Calculated properties

tetragonal Ge5C (space group I-4m2) | GFN1-xTB (tight binding) | unit cell volume: 242.7 Å³ | number of formula units Z: 2 | volume per atom: 20.22 Å³
In2SbAs (space group P-4m2) | PET-OMat-S (machine-learned potential) | unit cell volume (4 atoms): 132.2 Å³
α-Si3N4 (space group P31c) | PET-OMat-S+D3(BJ) (machine-learned potential) | unit cell volume: 293.4 Å³ | number of formula units Z: 4
beta-Mo2Bi2O9 | PBE+U | unit cell volume: 1613 Å³ | number of formula units Z: 8
tetragonal Sn2MgSr2O7 (space group P-42_1m) | DFT-r2SCAN | unit cell volume (24 atoms): 399.4 Å³
tetragonal TaZr2N3 (space group I4/mmm) | DFT-r2SCAN | unit cell volume: 138.5 Å³ | number of atoms in the cell: 12
monoclinic Bi4O5S (space group Cc) | r²SCAN+rVV10 | unit cell volume (Z = 16): 2765 Å³
tetragonal Nb2TaTiC4 (space group I-4m2) | PET-OMAD-S (machine-learned potential) | unit cell volume: 171.7 Å³ | number of formula units Z: 2